Heusler MnCo2Sb | PET-OMat-S (machine-learned potential) | unit cell volume: 216.6 Å³ | number of atoms in the cell: 16
CdHg5S4Te2 [P3m1] | PET-MAD-S 1.6+D3(BJ) (machine-learned potential) | volume of the conventional unit cell: 340.6 Å³ | number of atoms in the cell: 12
Ti6CCl12 [R-3] | r2SCAN+rVV10 | cell volume V (hexagonal axes, 57 atoms): 1129 Å³
Ta5Cr [P4/mmm] | HSE06 hybrid DFT | cell volume: 102.0 Å³ | number of atoms in the cell: 6 | volume per atom: 17.01 Å³